crystal  space group  case  functional  remark  energy per atom referenced to the C2/m atomic arrangement [meV/atom]
Rb2BaZn2S4  P-1  P-1 order with 50% unlike pairs  DFT-PBEsol  -  19.84
PbSnTe2  P2/m  -  WC  doubtful: it includes the strain energy of another functional's geometry  3.073